Task: estimate the r²SCAN+rVV10 result for BaCd₄Al₁₂Se₉S₁₂ in Cmm2.
Answer: total spin moment 0.00 μB/formula unit

Task: estimate the r²SCAN result for Y₂Mg₂Zn₁₅ in R-3m.
Answer: total spin moment 0.00 μB/formula unit

Q: What does LDA give for Re₃Se₂Te₄ in P-6m2?
A: The total spin moment is 0.00 μB/formula unit.

Task: estimate the r²SCAN result for Ti₁₁Si₅ in Amm2.
Answer: total spin moment 0.00 μB/formula unit

Q: What does DSH give for NaCrSe₂ in P-3m1 (remark: another spin order may be lower)?
A: The total spin moment is 3.0 μB/formula unit.

Q: What does r²SCAN give for V₃Fe₂B₁₄ in R-3m?
A: The total spin moment is 0.00 μB/formula unit.

Q: What does BEEF-vdW give for K₂NaSb in P6₃/mmc?
A: The total spin moment is 0.00 μB/formula unit.

Task: estimate the r²SCAN result for CrBe₄Al in P-3m1.
Answer: total spin moment 0.00 μB/formula unit

Q: What does r²SCAN+rVV10 give for NiHf2GeTe5 in R-3m (remark: the magnetic order is undecided)?
A: The total spin moment is 0.24 μB/formula unit.

Q: What does GGA-PBE give for Ba₂ZnP₂ in Ibam?
A: The total spin moment is 0.00 μB/formula unit.

Task: estimate the MS-B86bl result for L12 Fe3Ga in Pm-3m.
Answer: total spin moment 7.11 μB/formula unit

Q: What does r²SCAN give for CdGa₄O₇ in C2/c?
A: The total spin moment is 0.00 μB/formula unit.

Q: What does r²SCAN give for CuNi₃O₂F₆ in P2₁/c (remark: another spin order may be lower)?
A: The total spin moment is 9.0 μB/formula unit.

Task: estimate the GGA-PBEsol result for LiFeSn₂O₆ in C2/c (remark: not the ground state).
Answer: total spin moment 5.0 μB/formula unit

Task: estimate the r²SCAN result for Cu₄Rh₅O₁₀ in C2/m.
Answer: total spin moment 0.89 μB/formula unit

Q: What does r²SCAN give for Zn₄N₂BrCl in I-42m?
A: The total spin moment is 0.00 μB/formula unit.

Task: estimate the r²SCAN result for ScAl₂B₆ in Pbam.
Answer: total spin moment 0.00 μB/formula unit

Q: What does r²SCAN+rVV10 give for Sc2Co3Si in P63/mmc?
A: The total spin moment is 0.00 μB/formula unit.

Q: What does HSE give for Fe₇InN₂ in Fm-3m?
A: The total spin moment is 18.23 μB/formula unit.

Q: What does r²SCAN give for NbCoSi in P-62m?
A: The total spin moment is 0.00 μB/formula unit.

Q: What does r²SCAN give for BaGdO₂F in Imma (remark: the magnetic order is undecided)?
A: The total spin moment is 0.00 μB/formula unit.

Task: estimate the r²SCAN result for YMgNi in Cmcm.
Answer: total spin moment 0.00 μB/formula unit

Q: What does GGA-PBE give for MnCoPt in I4mm?
A: The total spin moment is 0.00 μB/formula unit.

Q: What does LDA give for RhCo₃Pt in R3m (remark: another spin order may be lower)?
A: The total spin moment is 5.44 μB/formula unit.

Q: What does r²SCAN give for LuCu₄Be in R3m?
A: The total spin moment is 0.00 μB/formula unit.

Task: estimate the r²SCANh result for Li2ZnSnS4 in Pc.
Answer: total spin moment 0.00 μB/formula unit

Task: estimate the r²SCAN+rVV10 result for tetragonal cobalt(II) selenide in P4/nmm.
Answer: total spin moment 0.00 μB/formula unit

Task: estimate the HSE result for alpha-niobium dioxide.
Answer: total spin moment 0.00 μB/formula unit

Task: estimate the r²SCAN result for RuRh₄Ga₂As in Pbam.
Answer: total spin moment 0.00 μB/formula unit

Q: What does rev-vdW-DF2 give for sulfur dioxide in Aea2?
A: The total spin moment is 0.00 μB/formula unit.

Task: estimate the r²SCAN result for Cu₇Al in Fm-3m.
Answer: total spin moment 0.00 μB/formula unit

Q: What does HISS give for Fe₃Pt₂Ni in P4/mmm (remark: another spin order may be lower)?
A: The total spin moment is 11.07 μB/formula unit.